Formula; Symmetry; Theory; Remark; Result
W0.75Mo0.25Se2/ZrS2 vdW heterojunction; -; r2SCAN+rVV10; -; "adhesion energy 15.69 meV/Å^2; interlayer spacing 3.411 angstrom; interface dipole potential step -0.119 eV"
wurtzite AlAs; P63mc; r2SCAN+D3(BJ); doubtful: it includes the strain energy of another functional's geometry; energy difference ΔE with respect to the zincblende phase 6.87 meV per atom
MnScHf3N5; Cm; r²SCAN; -; "mass density 10.27 g/cc; cohesive energy 6.79 eV atom⁻¹; DOS at the Fermi level 0.203 per eV per atom"
Y3Ir2Si4; C2/m; r²SCAN; -; "elastic modulus c44 64.0 GPa; elastic modulus c55 60.5 GPa; elastic modulus c66 98.2 GPa; elastic modulus c15 15.7 GPa; elastic modulus c25 0.6 GPa; elastic modulus c35 -33.4 GPa"